Simulation summary

compound; space group; method; R(450 nm) [%]; R(550 nm) [%]; R(633 nm) [%]; R(650 nm) [%]
CuZnSe2; Cm; DFT-r2SCAN; 10; 5; 22; 30
monoclinic Mg-Rh-Ga compound Mg3Rh2Ga4; C2/m; DFT-r2SCAN; 47; 50; 53; 54
SrCa3Zn2; P4mm; DFT-r2SCAN; 51; 74; 76; 76
PrRe4Si2; Cmmm; DFT-r2SCAN; 46; 41; 41; 42